Computed values

orthorhombic lanthanum indium selenide (LaInSe₂) (space group #38) by r²SCAN (remark: doubtful: the gap is so narrow that the bands may be inverted) => conduction-band effective mass 0.56 m0
hexagonal lithium aluminum oxide (LiAlO₂) (space group #194), under 8 GPa by HSE06+BSE => binding energy E_bind of the lowest momentum-direct exciton 0.632 eV, excitation energy of the lowest-lying bright excitonic state 5.368 eV, index of refraction at 589 nm (excitons included) 1.768; vs lab value: LiAlO2 (phase not stated) at ambient pressure: refractive index = 1.606 (at 589 nm, along c)
trigonal rubidium nickel cobalt chloride (RbNiCoCl₆) (space group #149) by r2SCAN+U+rVV10 => conduction-band effective mass 19.00 m0
monoclinic lithium manganese tantalum oxide (Li₃MnTaO₆) (space group #5) by r2SCAN+U shifted to the HSE06 gap => direct optical absorption onset E_onset at 1 μm⁻¹ 4.01 eV, theoretical offset of the absorption onset above the band gap 0.23 eV, direct optical absorption onset E_onset at 10 μm⁻¹ 4.25 eV, direct absorption coefficient at 589 nm 0.00 per μm, maximum theoretical PV efficiency for a 0.5-micrometer-thick absorber (direct absorption only) 0.0 %